## Ag5MnBr12 (C2/m)
r2SCAN+rVV10 results
electric field gradient V_zz at Mn: 2.38 ×10²¹ V/m²
asymmetry parameter η of the Mn EFG tensor: 0.01
abs(C_Q) for Mn: 19.0 MHz
highest nuclear quadrupole resonance frequency of manganese: 5.70 MHz

## C10H18N2O8Zn (P21/c)
r2SCAN+rVV10 results
shortest H–O bond length: 0.99 Å
shortest H–C bond length: 1.09 Å
shortest C–O bond length: 1.24 Å
shortest N–C bond length: 1.33 Å
shortest Zn–O bond length: 2.05 Å

## ordered AgAlTe1.5Se0.5 (C2)
r2SCAN+rVV10 results
phonon contribution to the Helmholtz free energy (T = 50 K): 26 meV per atom
phonon contribution to the Helmholtz free energy (T = 100 K): 19 meV per atom
phonon contribution to the Helmholtz free energy (T = 200 K): -7 meV per atom
phonon contribution to the Helmholtz free energy (T = 298 K): -44 meV per atom
phonon contribution to the Helmholtz free energy (T = 600 K): -200 meV per atom
phonon contribution to the Helmholtz free energy (T = 1000 K): -468 meV per atom

## C9H8S3 (P2_12_12_1)
r2SCAN+rVV10 shifted to the HSE06 gap results
photon energy hν at the 1 per micron onset of direct absorption: 3.33 eV
computed blueshift of the absorption onset from the bandgap: 0.01 eV
photon energy hν at the 10 per micron onset of direct absorption: 3.40 eV
589 nm absorption coefficient due to k-conserving transitions: 0.00 per μm
photovoltaic efficiency limit of a 0.5 μm film from direct optical transitions: 2.1 %

## Cs2RbAu3Bi2 (R-3m)
r2SCAN+rVV10 shifted to the HSE06 gap results
computed blueshift of the absorption onset from the bandgap: 0.37 eV
photon energy hν at the 10 per micron onset of direct absorption: 1.96 eV
589 nm absorption coefficient due to k-conserving transitions: 21 per μm
photovoltaic efficiency limit of a 0.5 μm film from direct optical transitions: 19.4 %

## CaZnOS (P6_3mc), gap: HSE06, wavelength: 589, thickness: 500
r2SCAN results
computed Kane energy at the minimum direct band gap: 6.77 eV

## MgCuAl2 (Cmcm), (130) surface
r2SCAN results
E_surf: 1.09 J/m²

## cubic ZnS(110)/tetragonal Ga2AsP(100) [zincblende (110)] interface, fit 3
HSE06 results
remark: this method missed its lab check
ΔE_v (ZnS relative to Ga2AsP): -1.48 eV
ΔE_c (ZnS relative to Ga2AsP): 0.16 eV

## Be4Te3O (P-43m)
SevenNet-0 (machine-learned potential) results
lowest zone-centre optic mode frequency (negative when imaginary): 89.41 1/cm

## β-Yb2Si2O7, at 600 kelvin
r2SCAN results
phonon thermal conductivity: 3.7 W/m-K
lattice thermal conductivity without isotope scattering: 3.7 W/m-K
lattice thermal conductivity at a grain size of 100 nm: 2.8 W/m-K
lattice contribution to the thermal diffusivity: 1.3 mm²/s
ρc_v: 2.90 MJ/(m³ K)
heat-capacity-weighted phonon–phonon linewidth in per cent of frequency: 4.4

## Ga2Te3 (Cc)
r2SCAN+rVV10 results
Ga 4s orbital occupancy per atom: 1.2
mean energy of the filled gallium 4s states measured from the valence band edge: -7.27 eV
Ga 4p orbital occupancy per atom: 1.9
Te 5s orbital occupancy per atom: 1.7
mean energy of the filled tellurium 5s states measured from the valence band edge: -11.17 eV
Te 5p orbital occupancy per atom: 4.2

## Hg8Cd7PdO16 (P2_1/c), NSP calculation
HSE06 results
computed band gap: 1.37 eV

## Rb2PdF3I (Amm2)
PBEsol results
isotropic shear modulus μ (Hill approximation): 9.33 GPa
Young's modulus E in the Hill approximation: 24.41 GPa
polycrystalline Poisson's ratio ν (Hill average): 0.309
speed of sound (longitudinal, polycrystalline): 2.666 km s⁻¹
transverse elastic wave velocity in the polycrystal: 1.402 km s⁻¹

## Y2Cu3Zn (Cm)
r2SCAN results
formation energy: -0.29 eV atom⁻¹

## Fm-3m InTe(110) on R-3m Sr2NI(10-14)
r2SCAN+rVV10 results
minimum interfacial distance: 2.12 Å
potential step due to the interface dipole: 1.14 eV

## amorphous SiO2/largely crystalline HfO2 with an oxide layer of 50% Li and 50% Ti
r2SCAN results
remark: a learned potential made the glass
V_t shift: -0.652 V
change in thickness on adding the layer: 1.685 Å
energy per cation relative to the crystalline oxide: -0.321 eV